DFT results

- NiO(100) [Fm-3m]/CuBr(100) [F-43m] stack: r2SCAN+rVV10 work of separation 0.64 J/m², shortest distance across 2.10 Å, interface dipole -0.79 eV
- beta-silicon nitride, (Si_{N} + Oᵢ) complex: HSE06 hybrid DFT (remark: Si_N–O_i(+3) can rearrange into a lower defect; the host may rearrange around Si_N–O_i(+3); Si_N–O_i can rearrange into a lower defect; shallow levels aren't counted) highest stable charge 3 e
- In₂MnLiCl₅ (space group Cmc2₁): r2SCAN+U+rVV10 mean electron mass 0.53 electron masses
- Rb2U(PO4)2 (space group P-3): r2SCAN+U sizes of spin moments (with spin-orbit coupling, U) 1.60 μB, net spin moment (with spin-orbit coupling) 1.89 μB per formula unit
- CBr₄N₂S₃ (space group Pna2₁), external pressure of 3 GPa: r2SCAN+D3(BJ) volume 20 Å³ per atom
- Mg2RhIr5B2 (space group P4/mbm): r2SCAN meta-GGA states at Fermi level with spin-orbit coupling 0.57 per eV per atom, cohesive energy with spin-orbit coupling 5.65 eV/atom
- Mo₂Zr₄C₃ (space group P3m1), at the lattice parameters of Ta₄Mo₂C₃: r2SCAN meta-GGA density of states within about 0.2 eV of the Fermi level 0.910 states/eV per atom
- amorphous Al91Zr9 oxynitride with 41% N: r2SCAN+rVV10 (remark: a learned potential made the glass) electronic dielectric constant 3.69, static dielectric constant 10.4
- OsBa₂H₆ (space group Fm-3m), neutral Va_{Os}, 36-site supercell, all Δμ = 0 relative to the elemental phases: DFT (PBEsol) defect formation energy 5.6 eV
- a-Hf₀.₇₂La₀.₂Al₀.₀₈O₁.₈₆: r2SCAN+rVV10 (remark: a learned potential made the glass) density 8.289 g/cm³, Young's modulus 136.720 GPa, mean coordination of the cations 6.373, mean bond length 2.187 Å, formation energy -3.718 eV/atom
- CdB₂SiO₆ (space group R-3): r2SCAN+rVV10 hole mass (harmonic mean over directions) 1.647 m_e
- VScLa₂O₆ (space group P2₁/c): r2SCAN+U volume 13 Å³ per atom